Computed values

Nb4GeB (No. 124) by r²SCAN => reflectance at a wavelength of 450 nm 53 %, reflectance at a wavelength of 550 nm 56 %, reflectance at a wavelength of 633 nm 59 %, reflectance at a wavelength of 650 nm 59 %
Mg6Pd2In (Immm) by r²SCAN => reflectance at a wavelength of 450 nm 74 %, reflectance at a wavelength of 550 nm 78 %, reflectance at a wavelength of 633 nm 80 %, reflectance at a wavelength of 650 nm 80 %
BiTeO4 (C2/c) by r²SCAN => reflectance at a wavelength of 450 nm 17 %, reflectance at a wavelength of 550 nm 16 %, reflectance at a wavelength of 633 nm 12 %, reflectance at a wavelength of 650 nm 11 %
Hf3Co4Zn (R-3m) by r²SCAN => reflectance at a wavelength of 450 nm 49 %, reflectance at a wavelength of 550 nm 48 %, reflectance at a wavelength of 633 nm 47 %, reflectance at a wavelength of 650 nm 48 %